Simulation summary

Sc2Ti2MoAl3 (space group F222) was studied in DFT-PBEsol, where its volume of the unit cell (32 atoms) equals 543.0 Å³ and its volume per atom equals 16.97 Å³.

Within DFT-r2SCAN, CuNb₂ (space group Fmmm) is found to have a volume of the unit cell of 190.9 Å³ and a number of atoms in the cell of 12.